First-principles data

Task: estimate the band alignment in G0W0 (on r2SCAN's bands) result for the (1 1 0) facet of ErBiO3 (erbium bismuth oxide) in Ibca, orthorhombic (against: water) (remark: 4f levels left out).
Answer: surface quasiparticle ionisation energy (IE) from G_0W_0 5.62 eV, depth of the G0W0 quasiparticle conduction band edge below the vacuum level 2.00 eV, E_CBM − E(H⁺/H₂) at pH 7 (G0W0, vacuum energy scale) 2.02 eV, depth of the G₀W₀ valence band maximum below the water oxidation level at pH 7 0.37 eV and G0W0 limiting driving force for water splitting at pH 7 0.37 eV

Task: estimate the band alignment in G0W0 (on r2SCAN's bands) result for the (010) surface of CsRbSe2 in Pmc21.
Answer: surface quasiparticle ionisation energy (IE) from G_0W_0 3.77 eV and surface one-shot GW electron affinity at the most stable facet 0.64 eV

Task: estimate the band alignment in G0W0 (on r2SCAN's bands) result for the B3 BeTe (1 1 0) surface.
Answer: surface quasiparticle ionisation energy (IE) from G_0W_0 6.40 eV and surface one-shot GW electron affinity at the most stable facet 3.17 eV